HfPd2Zn3 [P6/mmm]; r²SCAN; unit cell volume: 94.14 Å³; number of formula units Z: 1
hexagonal B2 Co3 Sc1 [P6/mmm]; PET-OMat-S (machine-learned potential); cell volume (6 atoms): 61.44 Å³; volume per atom: 10.24 Å³
tetragonal Ag1 Cs1 F3 [I4/mcm]; SevenNet-l3i5 (machine-learned potential); cell volume: 380.3 Å³; number of formula units Z: 4; volume per atom: 19.01 Å³
rhombohedral Mn9 Nb2 Zr1 [R-3m]; r²SCAN; volume of the conventional unit cell (hexagonal axes): 538.2 Å³; number of formula units Z: 3